{"formula": "AuIrCa₄", "sg": "C2/c, monoclinic", "xc": "DFT (r2SCAN)", "Ca–Ir nearest-neighbor distance [Å]": 2.88, "Ca–Au nearest-neighbor distance [Å]": 3.04}
{"formula": "SrMg2P2", "sg": "P-3m1", "case": "holes", "xc": "r2SCAN + SOC", "maximum power factor per unit relaxation time (PF/τ) at 300 K [×10¹⁰ W/(m K² s)]": 14, "maximum power factor per unit relaxation time (PF/τ) at 600 K [×10¹⁰ W/(m K² s)]": 38, "maximum power factor per unit relaxation time (PF/τ) at 900 K [×10¹⁰ W/(m K² s)]": 66}
{"formula": "Sn₂Pd₂TaY", "sg": "Pmn2₁, orthorhombic", "xc": "DFT (r2SCAN)", "main component V_zz of the EFG tensor at Y [×10²¹ V/m²]": 2.17, "η_Q(Y)": 0.88, "main component V_zz of the EFG tensor at Ta [×10²¹ V/m²]": 6.03, "η_Q(Ta)": 0.85, "absolute value of the nuclear quadrupole coupling constant of tantalum [MHz]": 462, "highest zero-field quadrupole resonance frequency of the Ta nuclei [MHz]": 91.3}
{"formula": "LaIrSbO", "sg": "P4/nmm", "xc": "DFT (r2SCAN)", "plasma frequency [eV]": 3.08, "rms band velocity at the Fermi level [×10⁵ m/s]": 4.93, "ρλ [×10⁻¹⁶ Ω m²]": 25.9, "smallest principal plasma frequency [eV]": 0.81, "largest principal plasma frequency [eV]": 3.73, "ρλ product along the best axis [×10⁻¹⁶ Ω m²]": 17.7}
{"formula": "Rh₂CoMgC", "sg": "P4/mmm, tetragonal", "xc": "DFT (r2SCAN)", "bulk modulus B [GPa]": 197}
{"formula": "Sc₃Na₅Se₄", "sg": "P3̄m1, trigonal", "xc": "DFT (r2SCAN)", "bulk modulus B [GPa]": 20}
{"formula": "InIr₄Sc₅", "sg": "P4/mmm, tetragonal", "xc": "DFT (r2SCAN)", "bulk modulus B [GPa]": 130}
{"formula": "TiMg₆O₈", "sg": "Fm3̄m, cubic", "case": "[001] axis strained uniaxially by +1.5%", "xc": "SevenNet-0 (machine-learned potential)", "frequency of the lowest Γ-point optical mode (negative values denote imaginary frequencies) [cm-1]": 151.3}